Computed values

According to r²SCAN, the 57Fe Mössbauer spectrum of Ru5FeTi6 in No. 71 has a δ(Fe) relative to α-Fe of -0.09 mm/s, a nuclear quadrupole splitting of Fe of -0.05 mm/s, a principal EFG component Vzz at the Fe site of -0.30 ×10²¹ V/m² and a Fe quadrupolar asymmetry parameter ηQ of 0.71.